Computed values

1. CNTi2 (P3m1, No. 156), Mn_Ti (site 6 of 6), 1 in 24: r2SCAN meta-GGA unit cell dimension a 3.029 Å, lattice parameter c 14.85 Å, average nearest-neighbor distance at the 6-coordinate dopant site 2.172 Å, relative variation of the volume per atom 0.304 %
2. SeSn2Te2 (R-3m, No. 166): r²SCAN+rVV10 unit cell dimension a 4.169 Å, lattice parameter c 29.70 Å, ρ 6.369 g/cc, average distance from each atom to its closest neighbor 2.941 Å, average spacing between neighboring layers 9.899 Å